Computed values

MgSn2Zn3O6 (P4mm) by r²SCAN+D3(BJ) -> volume of the conventional unit cell 185.4 Å³, number of atoms in the cell 12
tetragonal Lu2MoO6 (I-42m) by rev-vdW-DF2+U -> unit cell volume (18 atoms) 245.6 Å³
rhombohedral GaIn3Mg2O8 (R-3m) by r²SCAN0 -> cell volume V (hexagonal axes) 502.3 Å³, number of atoms in the cell 42
tetragonal Ni2ScSi3 (I4/mmm) by r²SCAN -> unit cell volume (24 atoms) 336.7 Å³